r2SCAN run on AgAuZn4 [C2/m] finished: E above hull = 40 meV atom⁻¹, atomization energy per atom = 2.13 eV per atom, DOS at the Fermi level = 0.21 per eV per atom, unrenormalised electronic heat capacity coefficient = 3.00 mJ/(mol K²), ρ = 10.42 g/cm³, SOC-corrected formation energy = -0.103 eV per atom
r2SCAN run on CaMgIn [P-62m] finished: E above hull = 0.0 meV atom⁻¹, atomization energy per atom = 2.49 eV per atom, DOS at the Fermi level = 0.25 per eV per atom, unrenormalised electronic heat capacity coefficient = 1.77 mJ/(mol K²), ρ = 3.69 g/cm³
r2SCAN+rVV10 run on Ba2Sn3Bi4 [P-1] finished: E above hull = 60 meV atom⁻¹, atomization energy per atom = 3.27 eV per atom, DOS at the Fermi level = 0.48 per eV per atom, unrenormalised electronic heat capacity coefficient = 10.17 mJ/(mol K²), ρ = 7.66 g/cm³, SOC-corrected formation energy = -0.499 eV per atom
PBEsol+DMFT run on Lu2ZnNi2 [Immm] finished: γ = 6.965 mJ/(mol K²)
r2SCAN run on Ce2Rh2Ga [P-1] finished: E above hull = 26 meV atom⁻¹, atomization energy per atom = 5.16 eV per atom, DOS at the Fermi level = 1.05 per eV per atom, unrenormalised electronic heat capacity coefficient = 12.40 mJ/(mol K²), ρ = 9.02 g/cm³
r2SCAN run on ordered CoSb0.25As0.75 [Pm] finished: E above hull = 80 meV atom⁻¹, atomization energy per atom = 3.86 eV per atom, DOS at the Fermi level = 0.48 per eV per atom, unrenormalised electronic heat capacity coefficient = 2.28 mJ/(mol K²), ρ = 8.42 g/cm³, SOC-corrected formation energy = -0.103 eV per atom
r2SCAN run on LaCo2C2 [I4/mmm] finished: E above hull = 111 meV atom⁻¹, atomization energy per atom = 5.86 eV per atom, DOS at the Fermi level = 0.42 per eV per atom, unrenormalised electronic heat capacity coefficient = 4.95 mJ/(mol K²), ρ = 7.71 g/cm³
r2SCAN run on Nb6RuAl [Pm-3] finished: E above hull = 0.0 meV atom⁻¹, atomization energy per atom = 6.33 eV per atom, DOS at the Fermi level = 0.71 per eV per atom, unrenormalised electronic heat capacity coefficient = 13.28 mJ/(mol K²), ρ = 8.30 g/cm³
r2SCAN run on Ca3Zn8Ga3 [Immm] finished: E above hull = 59 meV atom⁻¹, atomization energy per atom = 2.20 eV per atom, DOS at the Fermi level = 0.34 per eV per atom, unrenormalised electronic heat capacity coefficient = 11.3 mJ/(mol K²), ρ = 5.49 g/cm³
PBEsol+DMFT run on ordered Ni3Sb0.5As0.5 [Cmmm] finished: γ = 12.236 mJ/(mol K²)
r2SCAN run on BaCu2GaGe [P4/nmm] finished: E above hull = 103 meV atom⁻¹, atomization energy per atom = 3.60 eV per atom, DOS at the Fermi level = 0.53 per eV per atom, unrenormalised electronic heat capacity coefficient = 6.20 mJ/(mol K²), ρ = 6.72 g/cm³
PBEsol+DMFT run on LaRu2SiAs [I4mm], at 6 GPa finished: γ = 4.645 mJ/(mol K²)
r2SCAN run on Dy(SeO3)Cl [Pnma] finished: vibrational entropy S_vib at T = 50 K = 19.8 J/(mol K), vibrational entropy S_vib at T = 100 K = 55.8 J/(mol K), vibrational entropy S_vib at T = 200 K = 115.8 J/(mol K), vibrational entropy S_vib at T = 298 K = 160.8 J/(mol K), vibrational entropy S_vib at T = 600 K = 252.6 J/(mol K), vibrational entropy S_vib at T = 1000 K = 325.8 J/(mol K)
r2SCAN run on Sc4Cu3Zn [Pmmm] finished: E above hull = 5 meV atom⁻¹, atomization energy per atom = 3.96 eV per atom, DOS at the Fermi level = 0.66 per eV per atom, unrenormalised electronic heat capacity coefficient = 12.40 mJ/(mol K²), ρ = 5.22 g/cm³
r2SCAN run on Ni2GaSe2S [Cc] finished: vibrational entropy S_vib at T = 50 K = 22.2 J/(mol K), vibrational entropy S_vib at T = 100 K = 66.6 J/(mol K), vibrational entropy S_vib at T = 200 K = 142.8 J/(mol K), vibrational entropy S_vib at T = 298 K = 195.6 J/(mol K), vibrational entropy S_vib at T = 600 K = 295.8 J/(mol K), vibrational entropy S_vib at T = 1000 K = 371.4 J/(mol K)
PET-OMAD-S (machine-learned potential) run on TiGeO4 [Cmmm] finished: minimum optical phonon frequency ω_min at the Γ point (imaginary modes negative) = 117.8 cm-1, coefficient of linear expansion at room temperature averaged over the three principal axes = 6.404 ppm/K, macroscopic Grüneisen parameter at room temperature = 1.357, Cp (300 K) = 110.10 J/(mol K), S_298.15 = 94.68 J/(mol K)